{"compound": "TiVZn₄", "space_group": "F4̄3m, #216", "method": "MACE-MPA-0 (machine-learned potential)", "remark": "not the ground state", "frequency of the lowest Γ-point optical mode (negative values denote imaginary frequencies) [cm⁻¹]": 78.20}
{"compound": "rubidium hexafluorotantalate(V)", "space_group": "Fm3̄m, #225", "method": "HSE06 hybrid DFT", "frequency of the lowest Γ-point optical mode (negative values denote imaginary frequencies) [cm⁻¹]": 21.31}
{"compound": "InGa2B2As5", "space_group": "R3m", "method": "GGA-PBEsol", "frequency of the lowest Γ-point optical mode (negative values denote imaginary frequencies) [cm⁻¹]": 38.54}
{"compound": "ordered NbTe₀.₅Se₁.₅", "space_group": "P3m1, #156", "method": "rVV10", "frequency of the lowest Γ-point optical mode (negative values denote imaginary frequencies) [cm⁻¹]": 23.99}